We ran PBEsol+D3(BJ) on GaAlP<sub>2</sub> (space group R3m) and found that its cell volume V (hexagonal axes) is 241.2 Å³, its number of formula units Z is 3 and its volume per atom is 20.10 Å³. We ran MACE-MPA-0 (machine-learned potential) on NbRhNi (space group Amm2) and found that its unit-cell volume is 173.6 Å³ and its number of atoms in the cell is 12. We ran LDA on SrSnWO<sub>6</sub> (space group P312) and found that its cell volume (Z = 1) is 126.8 Å³. When Ba6La6RhPd24Zn8 (space group Pm-3m) is calculated with r2SCAN, the unit cell volume (Z = 1) is 943.6 Å³. We ran r2SCAN+D3 on ZrSeS (space group P3m1) and found that its cell volume (Z = 1) is 72.36 Å³ and its volume per atom is 24.12 Å³. We ran PBEsol on Co<sub>3</sub>IrNi (space group Cm) and found that its cell volume (Z = 2) is 111.8 Å³ and its volume per atom is 11.18 Å³. We ran vdW-DF-cx on AlCu (space group P4/mmm) and found that its cell volume (Z = 1) is 26.70 Å³ and its volume per atom is 13.35 Å³. We ran r2SCAN on ordered Nb<sub>3</sub>Al<sub>0.5</sub>Ga<sub>0.5</sub> (space group Pm-3) and found that its unit-cell volume is 138.3 Å³ and its number of atoms in the cell is 8. We ran r2SCAN on GdTa3Ge (space group Pmmn) and found that its volume of the conventional unit cell is 200.8 Å³ and its number of atoms in the cell is 10. We ran PBEsol on Cs<sub>2</sub>KTl<sub>3</sub>I<sub>6</sub> (space group Cm) and found that its unit-cell volume (24 atoms) is 1099 Å³. We ran r2SCAN on BaCa<sub>2</sub>GaO<sub>4</sub>F (space group I4/mcm) and found that its unit cell volume is 493.8 Å³, its number of atoms in the cell is 36 and its volume per atom is 13.72 Å³. We ran B3LYP on Cr<sub>2</sub>GaC (space group P6<sub>3</sub>/mmc) and found that its unit cell volume is 100.2 Å³ and its number of atoms in the cell is 8. We ran PET-MAD-S 1.6 (machine-learned potential) on Rb2PdAgF6 (space group I4/mmm) and found that its conventional cell volume is 324.9 Å³, its number of formula units Z is 2 and its volume per atom is 16.25 Å³. We ran AM05 on orthorhombic ZnGeN2 (space group Pna21) and found that its unit cell volume is 181.0 Å³ and its number of atoms in the cell is 16. We ran PBEsol on In<sub>2</sub>GaP<sub>3</sub> (space group Imm2) and found that its unit cell volume (Z = 2) is 282.1 Å³. We ran r2SCAN+rVV10 on GaPBr (space group P-3m1) and found that its unit cell volume (6 atoms) is 148.9 Å³ and its volume per atom is 24.81 Å³. When CoPdPt3Ni4 (space group Fmm2) is calculated with PET-OMat-S (machine-learned potential), the cell volume is 472.4 Å³ and the number of atoms in the cell is 36. We ran r2SCAN0 on double perovskite La<sub>2</sub>MgTiO<sub>6</sub> and found that its cell volume V is 240.2 Å³ and its number of formula units Z is 2. When Hf<sub>3</sub>Se<sub>5</sub>Te (space group Cm) is calculated with PBE+D3(BJ), the unit-cell volume (Z = 2) is 451.7 Å³ and the volume per atom is 25.09 Å³. We ran r2SCAN on CuS<sub>2</sub> (space group R-3m) and found that its volume of the conventional unit cell (hexagonal axes, 9 atoms) is 154.5 Å³ and its volume per atom is 17.17 Å³. We ran r2SCAN on PbHg2ZnTe4 (space group P-4m2) and found that its unit cell volume is 290.8 Å³, its number of formula units Z is 1 and its volume per atom is 36.35 Å³. We ran PBE on InB<sub>3</sub>P<sub>2</sub>Sb<sub>2</sub> (space group R3m) and found that its cell volume (hexagonal axes, Z = 3) is 443.4 Å³. We ran r2SCAN+rVV10 on Rb<sub>2</sub>Si<sub>2</sub>C<sub>8</sub>O<sub>5</sub> (space group R3) and found that its conventional cell volume (hexagonal axes, 51 atoms) is 701.8 Å³. We ran optB88-vdW on CoNi<sub>2</sub> (space group I4/mmm) and found that its unit-cell volume (6 atoms) is 64.71 Å³.